Simulation summary

We ran r²SCAN+U on FeOBr (space group Pmmn) and found that its unit-cell volume (6 atoms) is 112.7 Å³ and its volume per atom is 18.79 Å³.
We ran r²SCAN on Pb₅CuF₁₂ (space group Amm2) and found that its volume of the conventional unit cell is 567.0 Å³ and its number of formula units Z is 2.
When Cu₄Si (space group Im3̄m) is calculated with PET-MAD-S 1.6 (machine-learned potential), the conventional cell volume (Z = 2) is 148.1 Å³.
When L12 GaNi₃ is calculated with r²SCAN+rVV10, the volume of the unit cell is 44.00 Å³ and the number of atoms in the cell is 4.
When AlIn2GaTe4 (space group I222) is calculated with r²SCAN, the volume of the unit cell is 493.5 Å³ and the number of formula units Z is 2.
When BaSrZr2O6 (space group Fm-3m) is calculated with GGA-PBEsol, the cell volume is 573.0 Å³, the number of formula units Z is 4 and the volume per atom is 14.32 Å³.
When Y₃AlP₄ (space group Pm3̄m) is calculated with PET-MAD-S 1.6 (machine-learned potential), the conventional cell volume (8 atoms) is 175.4 Å³.
We ran r²SCAN+U on Cu₂SiF₆ (space group I4/m) and found that its volume of the unit cell (18 atoms) is 233.1 Å³.
When PtCu₃ (space group Pm3̄m) is calculated with GGA-PBEsol, the conventional cell volume (Z = 1) is 49.37 Å³ and the volume per atom is 12.34 Å³.
When Sr₃SbBr₃ (space group Pm3̄m) is calculated with PET-OMAD-S+D3(BJ) (machine-learned potential), the volume of the conventional unit cell is 245.4 Å³ and the number of formula units Z is 1.
When MgHfPb₂O₆ (space group F4̄3m) is calculated with r²SCAN, the volume of the unit cell is 566.6 Å³ and the number of atoms in the cell is 40.
We ran r²SCAN on Na₂ZnTiO₄ (space group Pc) and found that its cell volume (Z = 2) is 219.4 Å³.
When CaPt₅ (space group P6/mmm) is calculated with r²SCAN, the volume of the conventional unit cell (Z = 1) is 108.8 Å³.
We ran r²SCAN+SOC on B11 TiAu (space group P4/nmm) and found that its unit cell volume (Z = 2) is 66.96 Å³.
When Ag₃AsO₄ (space group P4̄3n) is calculated with r²SCAN, the unit-cell volume is 232.0 Å³ and the number of atoms in the cell is 16.
When Sr₄PtO₆ (space group Cmce) is calculated with r²SCAN, the cell volume V (Z = 4) is 660.9 Å³ and the volume per atom is 15.02 Å³.